First-principles data

| compound | space group | theory | calculated least direct gap [eV] |
|---|---|---|---|
| zircon-type ScPO4 | I41/amd | optB88-vdW | 4.83 |